| Crystal | Symmetry | Theory | Result |
|---|---|---|---|
| Sc3HgN | Pm-3m | r2SCAN | unit cell volume (Z = 1) 86.55 Å³; volume per atom 17.31 Å³ |
| FeNi12Ag3 | P4/mmm | PET-OMat-S (machine-learned potential) | unit cell volume (Z = 1) 192.9 Å³; volume per atom 12.06 Å³ |
| KHfTa16Bi2 | P4mm | r2SCAN+rVV10 | cell volume (20 atoms) 395.4 Å³; volume per atom 19.77 Å³ |
| Sc2ZnAl | Fm-3m | rVV10 | cell volume (Z = 4) 305.6 Å³ |
| YHI | R-3m | r2SCAN+rVV10 | unit cell volume (hexagonal axes, 18 atoms) 417.8 Å³; volume per atom 23.21 Å³ |
| CaAgSb | P-62m | r2SCAN | volume of the conventional unit cell (9 atoms) 223.2 Å³ |
| Li2IrFeO4 | R-3m | MACE-MPA-0 (machine-learned potential) | volume of the conventional unit cell (hexagonal axes, 24 atoms) 239.7 Å³ |
| LiBO2 (lithium metaborate) | Cmc21 | r2SCAN | unit-cell volume (Z = 4) 152.2 Å³ |
| Hf3TiN4 | Imm2 | r2SCAN | volume of the conventional unit cell 177.1 Å³; number of formula units Z 2 |
| galena (lead monosulfide) | - | BEEF-vdW | cell volume (8 atoms) 222.5 Å³ |
| Mg2HfBiO6 | R3 | rMS-RPBEl | volume of the unit cell (hexagonal axes) 370.3 Å³; number of formula units Z 3 |
| IrPtGeSi | Pmn21 | PET-MAD-S 1.6 (machine-learned potential) | cell volume 122.3 Å³; number of atoms in the cell 8 |
| Er7Ni2Te2 | Imm2 | r2SCAN+rVV10 | volume of the conventional unit cell 548.2 Å³; number of formula units Z 2 |
| ordered Sc0.5In0.5N | P4/mmm | PET-OMAD-S (machine-learned potential) | conventional cell volume 47.66 Å³; number of atoms in the cell 4 |
| KMgAs | P4/nmm | SevenNet-l3i5 (machine-learned potential) | unit-cell volume 166.8 Å³; number of formula units Z 2 |
| LaY3Au4Ge4 | C2/m | PET-OMAD-S (machine-learned potential) | cell volume (24 atoms) 510.4 Å³ |
| Sr2MgSn6 | P-3m1 | r2SCAN | unit cell volume (9 atoms) 260.6 Å³ |
| ordered AlTe0.5S0.5 | P4/mmm | r2SCAN-L | unit cell volume 85.41 Å³; number of atoms in the cell 4 |
| LuAsO3 | R-3 | r2SCAN+rVV10 | unit cell volume (hexagonal axes) 462.3 Å³; number of formula units Z 6 |
| RhVS4 | P2/c | r2SCAN+rVV10 | conventional cell volume (Z = 2) 219.1 Å³; volume per atom 18.26 Å³ |
| Ta3Fe6GaSn2 | Immm | r2SCAN | volume of the unit cell (Z = 2) 341.5 Å³ |
| ordered Ba0.5Sr0.5ZrO3 | I-42m | PBEsol | unit-cell volume 282.5 Å³; number of atoms in the cell 20 |
| NbWSe4 | Pmma | optB88-vdW | unit-cell volume 264.0 Å³; number of atoms in the cell 12 |
| Sr4Br3Cl5 | Pm | TM | cell volume V 375.3 Å³; number of formula units Z 1 |